{"formula": "BaGaSiH", "sg": "P3m1", "case": "(10-11) surface", "xc": "r2SCAN+rVV10", "remark": "may be polar", "γ_surf [J/m^2]": 0.89}
{"formula": "Si2GeSn", "sg": "Pmm2", "case": "+1.5% biaxial strain in the (001) plane", "xc": "GFN1-xTB (tight binding)", "E_strained − E_unstrained [meV/atom]": 2.897, "⟨σ∥⟩ (tension positive) [GPa]": 1.275}
{"formula": "hexagonal Ni2ZrSb", "sg": "#194", "xc": "PBEsol+DMFT at 600 K with a fixed double counting, paramagnetic", "DMFT spectral gap in the paramagnetic state [eV]": 0.0, "DMFT quasiparticle mass enhancement m*/mb": 1.2, "DMFT Sommerfeld coefficient per mole of formula units [mJ/(mol K²)]": 8.5, "largest DMFT instantaneous on-site magnetic moment (z component) [μ_B]": 0.97, "maximum single-axis long-lived local moment of the paramagnetic phase from DMFT [μ_B]": 0.1}
{"formula": "ZnF2", "sg": "I41/amd", "xc": "hybrid DFT (HSE06)", "computed Eg^dir [eV]": 7.02, "measured": "ZnF2 (P42/mnm): band gap 7.0 eV"}
{"formula": "Rb2Fe4O7", "sg": "P-31m", "xc": "r2SCAN+U", "highest magnetic moment on any atom [μ_B]": 3.99, "saturation magnetic polarisation Js [T]": 0.00, "energy advantage of parallel spin alignment over the best alternative arrangement [meV per magnetic atom]": -258}
{"formula": "orthorhombic Zr2Se", "sg": "#58", "xc": "DFT (r2SCAN)", "photon-energy span of the hyperbolic band [eV]": 0.00, "chroma in the L*a*b* color space": 3, "L*": 77, "a* (redness/greenness)": 0.00, "b*": 3, "minimum ħω_p over polarizations [eV]": 1.59}
{"formula": "cubic Ti3PdO", "sg": "#221", "xc": "r2SCAN+rVV10", "highest magnetic moment on any atom [μ_B]": 0.21, "saturation magnetic polarisation Js [T]": 0.17, "modulus of the electron spin polarization P(EF) [%]": 52, "energy advantage of parallel spin alignment over the best alternative arrangement [meV per magnetic atom]": 10}
{"formula": "CrRuSbO6", "sg": "P42nm", "xc": "r2SCAN+U", "volume [Å³ per atom]": 10.7}
{"formula": "Tl3PaTe4", "sg": "I-43m", "xc": "r2SCAN+rVV10", "magnetic moment per atom [μB per atom]": 0.00}
{"formula": "tetragonal Ta2WRu", "sg": "#123", "xc": "DFT (r2SCAN)", "D_calc [g/cc]": 16.51, "energy relative to competing phases [meV/atom]": -22, "atomization energy per atom [eV/atom]": 7.87, "N(EF) [per eV per atom]": 0.31}
{"formula": "tetragonal Cs2MnCrO4", "sg": "#82", "xc": "r2SCAN+rVV10", "highest magnetic moment on any atom [μ_B]": 3.80, "saturation magnetic polarisation Js [T]": 0.24}
{"formula": "triclinic Li3Tl3Br10", "sg": "#2", "xc": "r2SCAN+rVV10", "magnetic moment per atom [μB per atom]": 0.00}